DFT results

Q: What does HSE06 give for CaMgMn4O10 (space group Amm2) (remark: not the ground state)?
A: The unit-cell volume (Z = 2) is 413.9 Å³.

Task: estimate the HSE06 result for FeSi-type MnSi.
Answer: unit-cell volume 106.7 Å³, number of formula units Z 4 and volume per atom 13.34 Å³

Task: estimate the r2SCAN+rVV10 result for NaPmTe2 (space group R-3m).
Answer: unit-cell volume (hexagonal axes, 12 atoms) 389.0 Å³

Task: estimate the r²SCAN result for ScAlWO6 (space group P312).
Answer: unit-cell volume 96.65 Å³, number of atoms in the cell 9 and volume per atom 10.74 Å³

Task: estimate the MACE-MPA-0 (machine-learned potential) result for MgZn2O3 (space group P3m1).
Answer: unit-cell volume (6 atoms) 74.12 Å³ and volume per atom 12.35 Å³

Task: estimate the r²SCAN result for H-LaBO3.
Answer: unit-cell volume (10 atoms) 128.6 Å³

Task: estimate the r2SCAN+rVV10 result for CuMg3SbF5 (space group P21).
Answer: unit-cell volume 1106 Å³ and number of formula units Z 8

Task: estimate the HSE06 result for Hf6AuSn (space group Pm-3).
Answer: unit-cell volume (8 atoms) 168.4 Å³ and volume per atom 21.05 Å³

Q: What does r²SCAN give for orthorhombic Fe3B (space group Pnma)?
A: The unit-cell volume (16 atoms) is 159.0 Å³.

Task: estimate the r²SCAN result for SrV2PdO8 (space group P-3).
Answer: unit-cell volume 160.5 Å³ and number of atoms in the cell 12

Q: What does r²SCAN give for V3GeC2 (space group P63/mmc)?
A: The unit-cell volume (Z = 2) is 130.1 Å³ and the volume per atom is 10.84 Å³.

Task: estimate the r²SCAN result for NbCoIrAl (space group F-43m).
Answer: unit-cell volume (Z = 4) 230.1 Å³

Task: estimate the r²SCAN result for NiPtO2 (space group R-3m).
Answer: unit-cell volume (hexagonal axes) 127.7 Å³ and number of atoms in the cell 12

Q: What does MACE-MPA-0 (machine-learned potential) give for SnZn3Hf4O12 (space group Im-3)?
A: The unit-cell volume is 486.8 Å³ and the number of atoms in the cell is 40.

Task: estimate the PBE+D3 result for B3N2P (space group Imm2).
Answer: unit-cell volume (Z = 2) 92.61 Å³

Task: estimate the r²SCAN result for HgCdF6 (space group R-3).
Answer: unit-cell volume (hexagonal axes, 24 atoms) 356.2 Å³

Q: What does r2SCAN+U give for Na3FeO3 (space group Cc)?
A: The unit-cell volume (56 atoms) is 765.5 Å³.

Task: estimate the PBE+D3(BJ) result for VSn2SSe5 (space group Cm).
Answer: unit-cell volume (18 atoms) 424.1 Å³ and volume per atom 23.56 Å³

Q: What does r²SCAN give for Ca2AlGe2 (space group Immm)?
A: The unit-cell volume is 228.7 Å³ and the number of formula units Z is 2.

Q: What does PBEsol give for Ti2CoNiGe2 (space group Pmc21)?
A: The unit-cell volume (12 atoms) is 161.0 Å³.

Task: estimate the r²SCAN result for ordered In0.5Ga0.5As0.5Sb0.5 (space group I212121).
Answer: unit-cell volume 457.4 Å³, number of atoms in the cell 16 and volume per atom 28.59 Å³

Task: estimate the SG4 result for RuCoCu2Al6 (space group P3m1).
Answer: unit-cell volume 144.5 Å³ and number of atoms in the cell 10

Task: estimate the r²SCAN result for Sr3SiSe (space group Imma).
Answer: unit-cell volume (20 atoms) 741.6 Å³

Q: What does HSE06 give for KNaTl2O2 (space group Cm)?
A: The unit-cell volume is 270.3 Å³ and the number of formula units Z is 2.